Calculated properties

- Mg$_4$PbSeTe$_4$ (I4/mmm, #139): PBEsol lowest q = 0 optical phonon frequency ν$_{opt}$ (minus sign if imaginary) 31.35 1/cm
- FeSi4As3P (P1): HSE06 E$_{mix}$ (ref. FeSi$_4$P$_4$ and FeSi$_4$As$_4$, both P1) 14.30 meV/atom
- NpAlBaO$_6$ (P312, #149): r2SCAN closest Al–O contact distance 1.92 Å, closest Np–O contact distance 2.01 Å, closest Ba–O contact distance 2.70 Å
- hexagonal Laves phase V$_2$Zr: r2SCAN ω$_p$ 2.89 eV, RMS Fermi velocity 2.19 ×10⁵ m/s, figure of merit ρ$_{0λ}$ 14.6 ×10⁻¹⁶ Ω m², minimum plasma frequency 2.46 eV, plasma frequency along the direction where it is highest 3.08 eV, ρ$_{0λ}$ along the best axis 13.4 ×10⁻¹⁶ Ω m²
- Pd$_6$Ce$_6$P$_{17}$ (I$\bar{4}$3m, #217): r2SCAN on-site magnetic moment m_Ce 1.00 μ_B
- CoGeTe (Pbca), O on Te's site: r²SCAN with HSE06 band edges zero-phonon line (ZPL) for electron capture at q = 0 0.40 eV, Franck–Condon shift for electron capture at charge 0 0.09 eV, vertical emission energy for radiative electron capture by the 0 state 0.31 eV, photoluminescence linewidth at 300 K for recombination of a conduction-band electron with the defect in charge state 0 0.16 eV
- Mn4C (Pm-3m): r2SCAN bulk modulus K 103 GPa
- ThRbS$_2$F (P2$_1$/m, #11): r²SCAN+rVV10 energy above the ground-state hull 45 meV/atom, cohesive energy per atom 5.46 eV per atom, crystallographic density D$_x$ 4.67 g/cm^3, DFT+SOC formation energy -2.612 eV per atom
- CoPt(001)/ZnTe(100) interface: r²SCAN+rVV10 (remark: this method failed a lab check: work of separation) work per unit area to separate the interface into two free surfaces 2.01 J m⁻²
- Co$_5$Zr$_4$Y (P4/mmm, #123): r2SCAN average Y Bader charge 1.44 e, average Zr Bader charge 1.37 e, average Co Bader charge -1.38 e
- SnPbKBr$_6$ (P$\bar{3}$1c, #163): r²SCAN+rVV10 potassium electric field gradient (V$_{zz}$) 0.128 ×10²¹ V/m², η of the EFG at K 0.00, modulus of the potassium nuclear quadrupole coupling e²Qq/h 0.186 MHz, highest nuclear quadrupole resonance frequency of potassium 0.093 MHz, lead electric field gradient (V$_{zz}$) 3.94 ×10²¹ V/m², η of the EFG at Pb 0.00
- MnLa$_2$O$_2$ (I4/mmm, #139): PBEsol (remark: not the ground state; without LO-TO splitting) top zone-centre optical mode 401 1/cm
- AgK (Fm$\bar{3}$m, #225): r²SCAN+rVV10 average volume per atom 39.4 Å³/atom
- 1T-ZrS2 (P-3m1), interstitial Li: HSE06 (+/0) thermodynamic transition level above the valence band edge 1.69 eV, (+/0) thermodynamic transition level below the conduction band edge 0.02 eV
- γ-InSe, ε$_{biax}$ = -2.4% in the (10$\bar{1}$0) plane: evGW0@r²SCAN calculated min. direct gap 1.361 eV; vs observed: unstrained InSe (rhombohedral, R3m): smallest direct gap 1.35 eV
- Sn2GeSe6 (R-3): vdW-DF2 formation energy from the elements -0.16 eV per atom
- SnGe (P6$_3$mc, #186), uniaxially strained by +0.5% along [0001]: GFN1-xTB (tight binding) average volume per atom 28.3 Å³/atom
- La2AgAu3 (Fmmm): r2SCAN silver electric field gradient (V$_{zz}$) 14.3 ×10²¹ V/m², η of the EFG at Ag 0.01
- Cu$_4$BaP$_2$ (R$\bar{3}$m, #166): r2SCAN C$_{11}$ 162 GPa, C$_{12}$ 74.0 GPa, C$_{13}$ 54.9 GPa, C$_{33}$ 155 GPa, C$_{44}$ 29.6 GPa, C$_{14}$ 30.2 GPa
- GaIn$_5$Mg$_4$ (P4/mmm, #123): r2SCAN In-5s N(E$_F$) per eV per In atom 0.11, In-5p N(E$_F$) per eV per In atom 0.40, Ga-4s N(E$_F$) per eV per Ga atom 0.13, Ga-4p N(E$_F$) per eV per Ga atom 0.25
- Cu$_4$HfY$_2$Ge$_4$ (Immm, #71): r2SCAN C$_{44}$ 73.5 GPa, C$_{55}$ 69.7 GPa, C$_{66}$ 99.5 GPa
- Sr₆STeSe₄ (C2/m, monoclinic), cell parameters taken from Ba₆STeSe₄: r2SCAN average nearest-neighbor distance ⟨d$_{NN}$⟩ 3.258 Å, average distance from the Sr site to its 6 nearest neighbors 3.342 Å
- ZrPbO$_3$ (P2$_1$/c, #14), hole-type charge carriers: r²SCAN with spin–orbit coupling thermopower at 600 K for a doping level of 1e+18 cm⁻³ 792 μV/K, thermopower at 600 K for a doping level of 1e+19 cm⁻³ 594 μV/K, thermopower at 600 K for a doping level of 1e+20 cm⁻³ 396 μV/K, thermopower at 600 K for a doping level of 1e+21 cm⁻³ 197 μV/K
- RbZnSbBr6 (P312): r²SCAN shifted to the HSE06 gap with spin–orbit coupling threshold energy for direct absorption of 1 per micrometer 3.41 eV, calculated excess of the optical onset over the energy gap 0.00 eV, threshold energy for direct absorption of 10 per micrometer 3.57 eV, absorption coefficient at 589 nm from direct transitions 0.00 per μm, ideal PCE at 0.5 μm absorber thickness (direct transitions only) 1.6 %
- P63mc ZnO(11-20) on Pna21 CdP2(100): r²SCAN+rVV10 work per unit area to separate the interface into two free surfaces 0.892 J m⁻², shortest distance across the interface 2.33 Å, dipole potential step across the interface 0.324 eV
- Cs$_6$OTe$_2$ (P$\bar{3}$m1, #164): PBEsol lowest q = 0 optical phonon frequency ν$_{opt}$ (minus sign if imaginary) 18.76 1/cm, average high-frequency dielectric constant 4.646, zero-frequency electronic refractive index (directional average) 2.155, refractive index difference n$_e$ − n$_o$ 0.007
- La2PdCuGe2 (P-6m2): r2SCAN occupation n_5d per La atom 2.0, centroid of the occupied La 5d PDOS (E$_F$ = 0) -2.18 eV, occupation n_4f per La atom 0.2, centroid of the occupied La 4f PDOS (E$_F$ = 0) -1.39 eV, occupation n_4d per Pd atom 9.2, centroid of the occupied Pd 4d PDOS (E$_F$ = 0) -3.25 eV
- Fe2GeO5 (Cmcm): r²SCAN+U bulk modulus K 196 GPa
- TlCsSiSe$_2$S (C2/m, #12): r²SCAN+rVV10 electron effective mass for density of states calculations 1.9 mₑ, effective density of states at the conduction band edge at 300 K 6.7e+19 per cm³, energy of the next conduction band above the lowest one 0.39 eV, effective mass of a hole (m*$_h$) 1.6 mₑ, hole density-of-states effective mass 3.3 mₑ, N$_v$ at 300 K 1.5e+20 per cm³
- NaTi$_2$P$_4$O$_{14}$ (P1, #1): r²SCAN+U shifted to the HSE06 gap calculated excess of the optical onset over the energy gap 0.15 eV, threshold energy for direct absorption of 10 per micrometer 4.64 eV, absorption coefficient at 589 nm from direct transitions 0.71 per μm, ideal PCE at 0.5 μm absorber thickness (direct transitions only) 5.2 %
- BeCaSe$_2$ (Cm, #8): PBEsol (remark: without LO-TO splitting) top zone-centre optical mode 609 1/cm
- U$_4$Te$_3$O$_4$ (I4/mmm, #139), uniaxially strained by +1.5% along [001]: optPBE-vdW (remark: doubtful) electronic DOS in a window of about ±0.4 eV centered on the Fermi energy 1.694 states/eV per atom, near-E$_F$ spin polarization 95.28 %